formula; space group; functional; result
tetragonal LaMnSbO; #129; r²SCAN; distance to the next valence band of its spin 0.00 eV
hexagonal Zr₆FeP₂; #189; r²SCAN; mean spins with what they induce (Fe) 1.73 μB